DFT results

the Ta-W-Cu compound TaW6Cu (space group P4/mmm, tetragonal) was studied in HSE06, where its min. optical phonon freq. at Γ (imag. as negative) equals 99.66 cm^-1.
AgZrSi2O7 (space group C2, monoclinic) was studied in r2SCAN, where its number of 2p electrons per oxygen atom in filled states equals 5.1 and its O 2p-band center vs. VBM (occupied states) equals -2.83 eV.
Within r2SCAN, the indium silicide In2Si (space group P-3m1, trigonal) is found to have a formation enthalpy of 0.01 eV per atom.
the La-Ni-Sn compound La2NiSn4 (space group Amm2, orthorhombic) was studied in r2SCAN, where its Ni–Sn nearest-neighbor distance equals 2.51 Å, its NN Sn–Sn separation equals 2.91 Å and its La–Sn nearest-neighbor distance equals 3.35 Å.
Within r2SCAN+rVV10, the rubidium silver lead bromide Rb2AgPbBr5 (space group Cmc21, orthorhombic) is found to have an energy above the convex hull of 5 meV/atom, an E_coh of 3.05 eV per atom, a density of 4.91 g cm⁻³ and a heat of formation with spin-orbit effects included of -1.314 eV per atom.
Within r2SCAN, TiSiO4 (space group F-43m, cubic) is found to have an a-axis lattice constant of 7.897 Å.
Within r2SCAN with hybrid band edges, a-Ga0.9Lu0.1O1.5/4H-SiC (remark: a learned potential made the glass) is found to have a barrier height for holes going from 4H-SiC to Ga0.9Lu0.1O1.5 of 2.447 eV.
Within r2SCAN, a neutral vacant O site (Va_O) in ZnAlON (space group Pmc21, orthorhombic) (oxygen chemical potential at its upper limit) is found to have an unrelaxed E_form of 6.31 eV and a total magnetic moment change ΔM of 0.0 Bohr magnetons.
Within PBEsol+DMFT, MnCo4Ga3 (space group R-3m) (-1.2% biaxial strain in the (0001) plane) is found to have a largest local d moment surviving at long times in the paramagnet of 3.364 Bohr magnetons and a maximum instantaneous local moment of a d shell of 3.557 Bohr magnetons.
the potassium lanthanum terbium selenide K4LaTb3Se8 (space group R-3m, rhombohedral) was studied in r2SCAN+rVV10, where its formation enthalpy equals -2.06 eV per atom.
Within SCAN+rVV10, the molybdenum lead oxide Mo3PbO8 (space group Immm, orthorhombic) is found to have a density of states within about 0.4 eV of the Fermi energy of 0.264 states/eV per atom, a spin polarization near the Fermi level of 82.95 % and a largest local magnetic moment (spin contribution) of 1.512 Bohr magnetons.
the rubidium thallium iodide Rb4TlI5 (space group Immm, orthorhombic) was studied in r2SCAN+rVV10 shifted to the HSE06 gap, where its refractive index along the a axis at 589 nm equals 1.88, its n (E ∥ b, λ = 589 nm) equals 1.90 and its RI at 589 nm (along c) equals 1.87.
TiBe12 (space group I4/mmm) was studied in HSEsol, where its stiffness matrix element C33 equals 336 GPa, its stiffness matrix element C44 equals 143 GPa and its stiffness matrix element C66 equals 126 GPa.
Ta5W3 (space group Cmmm) was studied in r2SCAN, where its V/N equals 17.1 Å^3/atom.
Within r2SCAN, the silver fluoride Ag3F4 (space group P63/m, hexagonal) is found to have an rms atomic displacement of silver per Cartesian direction at 298 K of 0.165 Å and an rms atomic displacement of fluorine per Cartesian direction at 298 K of 0.192 Å.
Within r2SCAN, the potassium indium gallium fluoride K2InGaF6 (space group R-3, rhombohedral) is found to have an electron density-of-states effective mass of 1.1 mₑ, an electron effective density of states (Nc) at 300 K of 2.9e+19 per cm³, an E_CB2 − E_CB1 of 1.64 eV, a hole effective mass mh* of 2.9 mₑ, a hole density-of-states effective mass of 10 mₑ and a valence-band effective DOS at 300 K of 8.4e+20 per cm³.
Within r2SCAN+rVV10, Sb2TeS2 (space group R3m, rhombohedral) is found to have a V/N of 26.9 Å^3/atom.
YAsS (space group I4/mmm, tetragonal) was studied in r2SCAN, where its spectral reflectance R(λ) at 450 nm equals 26 %, its spectral reflectance R(λ) at 550 nm equals 41 %, its spectral reflectance R(λ) at 633 nm equals 58 % and its spectral reflectance R(λ) at 650 nm equals 60 %.
the zirconium rhodium aluminum germanide Zr3RhAl3Ge2 (space group P-62m, hexagonal) was studied in r2SCAN, where its Rh–Al nearest-neighbor distance equals 2.55 Å, its Al–Ge nearest-neighbor distance equals 2.61 Å and its Zr–Rh nearest-neighbor distance equals 2.82 Å.
In4Se3S (space group P63mc, hexagonal) was studied in r2SCAN, where its ε∞ (r2SCAN) equals 6.93.
the silver indium tin selenide AgInSnSe4 (space group I-4, tetragonal) was studied in r2SCAN+rVV10 shifted to the HSE06 gap, where its long-wavelength refractive index equals 2.77, its electronic dielectric constant equals 7.66, its refractive index n (λ = 589 nm) equals 3.16, its Δn(λ → ∞) equals 0.024, its double refraction for 589 nm light equals 0.025 and its direct absorption onset at α = 1 μm⁻¹ equals 1.60 eV.
C9H12N4S2 (space group Fdd2, orthorhombic) was studied in r2SCAN+rVV10, where its electron effective mass equals 2.80 mₑ.
tetragonal ZrH2 was studied in r2SCAN, where its energy below which phonons contribute half of the electrical resistivity at 77 K equals 13 meV.
the tungsten molybdenum sulfide WMoS4 (space group P-6m2, hexagonal) was studied in r2SCAN+rVV10, where its bulk modulus K equals 59 GPa.
Ta3Te4Se2 (space group C2/m) was studied in r2SCAN+rVV10, where its C46 equals 17.2 GPa.
Within r2SCAN, Fe2GeSi (space group P4/mmm, tetragonal) is found to have a density of 8.08 g cm⁻³, an E_compound − E_competing phases of 231 meV/atom, an E_coh of 4.42 eV per atom and a total DOS at the Fermi energy of 0.11 per eV per atom.
Electrons in MgZn2(AsO4)2 (space group P21/c, monoclinic) was studied in HSE06 + spin-orbit coupling, where its peak relaxation-time-normalized power factor at 600 K equals 7.3 ×10¹⁰ W/(m K² s) and its peak relaxation-time-normalized power factor at 900 K equals 13 ×10¹⁰ W/(m K² s).
Within sX-LDA, BaSeAsPO8 (space group Cm, monoclinic) is found to have a computed bandgap of 3.50 eV.
Within SevenNet-0 (machine-learned potential), MgMn5SSe5 (space group Cm, monoclinic) (remark: not the ground state) is found to have a bulk modulus K of 64 GPa.
Within r2SCAN, the manganese ruthenium arsenide MnRuAs4 (space group P2/m, monoclinic) is found to have a C44 of 57.3 GPa, a C55 of 106 GPa, a C66 of 108 GPa, a C15 of 3.7 GPa, a C25 of 1.9 GPa and a C35 of -2.8 GPa.
Within r2SCAN, the V-W-Mo compound VW3Mo2 (space group Cmmm, orthorhombic) is found to have a number of 3d electrons per vanadium atom in filled states of 3.9, a barycentre of the filled part of the V 3d band referenced to the Fermi energy of -1.77 eV, a number of 5d electrons per tungsten atom in filled states of 4.9, a barycentre of the filled part of the W 5d band referenced to the Fermi energy of -2.90 eV, a number of 4d electrons per molybdenum atom in filled states of 5.2 and a barycentre of the filled part of the Mo 4d band referenced to the Fermi energy of -2.90 eV.
Within HSE06, a neutral vacant O site (Va_O) in K2MgC2O6 (space group R-3m, rhombohedral) (pure-element reservoirs, 44-atom supercell) (remark: doubtful: it includes the strain energy of another functional's geometry) is found to have a formation energy of 5.05 eV.